{"formula": "SmAg2Zn3", "sg": "P6/mmm, no. 191", "xc": "r2SCAN", "remark": "4f moments left out", "net moment [μB/formula unit]": 0.00}
{"formula": "SnGeTe3", "sg": "P-31m", "xc": "r²SCAN+rVV10", "net moment [μB/formula unit]": 0.00}
{"formula": "KBa2Os3O12", "sg": "R-3m, no. 166", "xc": "r2SCAN", "magnetic moment per formula unit [μB]": 1.00}
{"formula": "BaCaHgAs2", "sg": "C2/m, no. 12", "xc": "r²SCAN+rVV10", "total spin moment per formula unit [μB]": 0.00}
{"formula": "Ag2Se", "sg": "Fm-3m, no. 225", "xc": "HSE06", "magnetic moment per formula unit [μB]": 0.00}
{"formula": "La5GaAl2", "sg": "I4/mcm, no. 140", "xc": "r2SCAN", "net magnetic moment [μB per formula unit]": 0.10}
{"formula": "Ra2Ba2O(O2)3", "sg": "P2/m, no. 10", "xc": "r²SCAN+rVV10", "magnetic moment [μB/formula unit]": 0.00}
{"formula": "Sc2MgMo", "sg": "Pmmm, no. 47", "xc": "r2SCAN", "total magnetic moment [μB per formula unit]": 0.00}
{"formula": "Cu2Nb2O7", "sg": "P-1", "xc": "r²SCAN+U", "remark": "the magnetic order is undecided", "magnetic moment [μB per formula unit]": 0.00}
{"formula": "Cu2CdSnO4", "sg": "P4mm, no. 99", "xc": "rev-vdW-DF2", "remark": "doubtful", "magnetic moment [μB per formula unit]": 0.21}
{"formula": "RhAs", "sg": "Pnma, no. 62", "xc": "LDA", "total spin moment [μB/formula unit]": 0.00}
{"formula": "SbVS4", "sg": "P3m1, no. 156", "xc": "r2SCAN", "remark": "another spin order may be lower", "magnetic moment [μB per formula unit]": 1.09}